Calculated properties

With r2SCAN meta-GGA, we obtain for Gd4GeO8 (Pnma) a Ge–O nearest-neighbor distance of 1.76 Å and a Gd–O nearest-neighbor distance of 2.22 Å.
With r2SCAN meta-GGA, we obtain for YInAl2 (P4/mmm) an In–Al nearest-neighbor distance of 3.08 Å and an Y–Al nearest-neighbor distance of 3.08 Å.
With r2SCAN meta-GGA, we obtain for alpha-V5As3 a distance between nearest arsenic atoms of 2.45 Å, a distance between nearest vanadium atoms of 2.45 Å and a V–As nearest-neighbor distance of 2.51 Å.
Calculations on K2Mo2O5(C2O4)2·2H2O (P21/c) with r²SCAN+U+rVV10 yield a H–O nearest-neighbor distance of 0.98 Å, a C–O nearest-neighbor distance of 1.22 Å, a Mo–O nearest-neighbor distance of 1.70 Å and a K–O nearest-neighbor distance of 2.68 Å.
With r2SCAN meta-GGA, we obtain for NaLiPuS3 (P21/m) a Li–S nearest-neighbor distance of 2.56 Å, a Pu–S nearest-neighbor distance of 2.57 Å and a Na–S nearest-neighbor distance of 2.81 Å.
Calculations on Sc2Cr2C3 (C2/m) with r2SCAN meta-GGA yield a Cr–C nearest-neighbor distance of 1.92 Å and a Sc–C nearest-neighbor distance of 2.26 Å.
Calculations on YCo2SiC (Cmcm) with r2SCAN meta-GGA yield a Co–C nearest-neighbor distance of 1.74 Å, a Co–Si nearest-neighbor distance of 2.34 Å and an Y–C nearest-neighbor distance of 2.55 Å.
Calculations on Mg3Ag3Au2 (Pmmm) with r2SCAN meta-GGA yield a Mg–Au nearest-neighbor distance of 2.80 Å, a Mg–Ag nearest-neighbor distance of 2.82 Å and a distance between nearest silver atoms of 2.84 Å.
Calculations on CaPt4Au8 (I4/mmm) with r2SCAN meta-GGA yield a Pt–Au nearest-neighbor distance of 2.72 Å and a Ca–Au nearest-neighbor distance of 3.06 Å.
With r2SCAN meta-GGA, we obtain for HfZr2Ni2Pd2As4 (Pm) a Ni–As nearest-neighbor distance of 2.37 Å, a Pd–As nearest-neighbor distance of 2.47 Å, a Zr–As nearest-neighbor distance of 2.61 Å and a Hf–As nearest-neighbor distance of 2.71 Å.
Calculations on AgInTiTe3 (P21/m) with r²SCAN+rVV10 yield an Ag–Te nearest-neighbor distance of 2.72 Å, a Ti–Te nearest-neighbor distance of 2.73 Å and an In–Te nearest-neighbor distance of 3.28 Å.
With r²SCAN+rVV10, we obtain for Rb2SmErS4 (P2/m) an Er–S nearest-neighbor distance of 2.74 Å, a Sm–S nearest-neighbor distance of 2.80 Å and a Rb–S nearest-neighbor distance of 3.28 Å.
With r2SCAN meta-GGA, we obtain for Ba2Ti2Fe2As4O (I4/mmm) a Ti–O nearest-neighbor distance of 2.02 Å, a Fe–As nearest-neighbor distance of 2.44 Å, a Ti–As nearest-neighbor distance of 2.69 Å and a Ba–As nearest-neighbor distance of 3.43 Å.
With r2SCAN meta-GGA, we obtain for CuSc6S4 (Cmcm) a Sc–S nearest-neighbor distance of 2.55 Å and a Cu–Sc nearest-neighbor distance of 2.70 Å.
Calculations on YSb2 (Pnma) with r²SCAN+rVV10 yield a distance between nearest antimony atoms of 3.03 Å and an Y–Sb nearest-neighbor distance of 3.15 Å.
With r2SCAN meta-GGA, we obtain for Sc2PtGa (P4/mmm) a Sc–Pt nearest-neighbor distance of 2.84 Å and a Sc–Ga nearest-neighbor distance of 2.90 Å.
Calculations on NaCdF3 (R3c) with r2SCAN meta-GGA yield a Cd–F nearest-neighbor distance of 2.20 Å and a Na–F nearest-neighbor distance of 2.25 Å.
With r2SCAN meta-GGA, we obtain for ordered Na1.5Li0.5NpS3 (C2/m) a Np–S nearest-neighbor distance of 2.70 Å, a Li–S nearest-neighbor distance of 2.80 Å and a Na–S nearest-neighbor distance of 2.85 Å.
Calculations on SrAg2NiF6 (P21/c) with r²SCAN+U yield a Ni–F nearest-neighbor distance of 1.99 Å, a Sr–F nearest-neighbor distance of 2.38 Å and an Ag–F nearest-neighbor distance of 2.40 Å.
Calculations on Cs3Pu2ZrSe6 (C2/m) with r²SCAN+rVV10 yield a Zr–Se nearest-neighbor distance of 2.75 Å, a Pu–Se nearest-neighbor distance of 2.94 Å and a Cs–Se nearest-neighbor distance of 3.51 Å.
Calculations on Y6Sb3PSe2 (C2/m) with r²SCAN+rVV10 yield an Y–P nearest-neighbor distance of 2.82 Å, an Y–Se nearest-neighbor distance of 2.94 Å and an Y–Sb nearest-neighbor distance of 2.99 Å.
Calculations on Ag3VCl7 (Cm) with r²SCAN+U+rVV10 yield a V–Cl nearest-neighbor distance of 2.24 Å and an Ag–Cl nearest-neighbor distance of 2.49 Å.
With r2SCAN meta-GGA, we obtain for ZrCoPtIn (F-43m) a Co–In nearest-neighbor distance of 2.81 Å, a Zr–Co nearest-neighbor distance of 2.81 Å and a Zr–Pt nearest-neighbor distance of 2.81 Å.
Calculations on Cr2MnAl (P4mm) with r2SCAN meta-GGA yield a distance between nearest chromium atoms of 2.55 Å, a Cr–Mn nearest-neighbor distance of 2.59 Å and a Mn–Al nearest-neighbor distance of 2.61 Å.
Calculations on lead sulfide (PbS) (I4/mmm) with r²SCAN+rVV10 yield a Pb–S nearest-neighbor distance of 2.67 Å.
With r2SCAN meta-GGA, we obtain for TaPd2Pt (I4/mmm) a distance between nearest palladium atoms of 2.75 Å and a Ta–Pt nearest-neighbor distance of 2.75 Å.
With r2SCAN meta-GGA, we obtain for Y2Pd6B (R-3m) a Pd–B nearest-neighbor distance of 2.14 Å and an Y–Pd nearest-neighbor distance of 2.90 Å.
With r²SCAN+U, we obtain for K3NpO2F5 (I41/amd) a Np–O nearest-neighbor distance of 1.79 Å, a Np–F nearest-neighbor distance of 2.24 Å and a K–F nearest-neighbor distance of 2.49 Å.
Calculations on NaLaSeS (R3m) with r²SCAN+rVV10 yield a La–S nearest-neighbor distance of 2.89 Å, a La–Se nearest-neighbor distance of 3.01 Å and a Na–Se nearest-neighbor distance of 3.02 Å.
With r2SCAN meta-GGA, we obtain for K2LiIrF6 (Fm-3m) an Ir–F nearest-neighbor distance of 2.01 Å, a Li–F nearest-neighbor distance of 2.02 Å and a K–F nearest-neighbor distance of 2.85 Å.
With r²SCAN+rVV10, we obtain for InTi5Te8 (C2/m) a Ti–Te nearest-neighbor distance of 2.69 Å and an In–Te nearest-neighbor distance of 3.62 Å.
With r2SCAN meta-GGA, we obtain for Hf4FeCoP2 (Pm) a Co–P nearest-neighbor distance of 2.29 Å, a Fe–P nearest-neighbor distance of 2.32 Å, a Hf–Co nearest-neighbor distance of 2.62 Å and a Hf–Fe nearest-neighbor distance of 2.64 Å.